We ran DFT (r2SCAN) on NbAuGaAl [Pmmm] and found that its small-sphere absorption in water over the 400–700 nm range is 12 μm²/μm³ and its small-sphere absorption in water over the 700–1350 nm range is 7.1 μm²/μm³.

When hexagonal CaMg2In3 [P6_3/mmc, no. 194] is calculated with DFT (r2SCAN), the small-sphere absorption in water over the 400–700 nm range is 10 μm²/μm³ and the small-sphere absorption in water over the 700–1350 nm range is 2.4 μm²/μm³.

When Au3SnBi2 [Cmcm] is calculated with r²SCAN+rVV10, the small-sphere absorption in water over the 400–700 nm range is 15 μm²/μm³ and the small-sphere absorption in water over the 700–1350 nm range is 3.2 μm²/μm³.

When tetragonal TiCoPdZn [P4mm, no. 99] is calculated with DFT (r2SCAN), the small-sphere absorption in water over the 400–700 nm range is 12 μm²/μm³ and the small-sphere absorption in water over the 700–1350 nm range is 5.7 μm²/μm³.

When Ti5TaCo4 [P4/mmm] is calculated with DFT (r2SCAN), the small-sphere absorption in water over the 400–700 nm range is 9.3 μm²/μm³ and the small-sphere absorption in water over the 700–1350 nm range is 5.5 μm²/μm³.

When rhombohedral Pd2Zn3 [R-3m, no. 166] is calculated with DFT (r2SCAN), the small-sphere absorption in water over the 400–700 nm range is 26 μm²/μm³ and the small-sphere absorption in water over the 700–1350 nm range is 3.8 μm²/μm³.

When La4RhPS2 [P2/m] is calculated with r²SCAN+rVV10, the small-sphere absorption in water over the 400–700 nm range is 12 μm²/μm³ and the small-sphere absorption in water over the 700–1350 nm range is 9.4 μm²/μm³.

We ran DFT (r2SCAN) on cubic ScFePd6 [Fm-3m, no. 225] and found that its small-sphere absorption in water over the 400–700 nm range is 12 μm²/μm³ and its small-sphere absorption in water over the 700–1350 nm range is 4.6 μm²/μm³.

When La2Mg6Si3 [P-62m] is calculated with DFT (r2SCAN), the small-sphere absorption in water over the 400–700 nm range is 12 μm²/μm³ and the small-sphere absorption in water over the 700–1350 nm range is 3.1 μm²/μm³.

When rhombohedral Ba8Rh3Pt [R-3m, no. 166] is calculated with r²SCAN+rVV10, the small-sphere absorption in water over the 400–700 nm range is 23 μm²/μm³ and the small-sphere absorption in water over the 700–1350 nm range is 8.6 μm²/μm³.

We ran r²SCAN+rVV10 on monoclinic Ag2SnSe2 [C2/c, no. 15] and found that its small-sphere absorption in water over the 400–700 nm range is 14 μm²/μm³ and its small-sphere absorption in water over the 700–1350 nm range is 1.8 μm²/μm³.

When orthorhombic TaWMo2 [Immm, no. 71] is calculated with DFT (r2SCAN), the small-sphere absorption in water over the 400–700 nm range is 10 μm²/μm³ and the small-sphere absorption in water over the 700–1350 nm range is 4.0 μm²/μm³.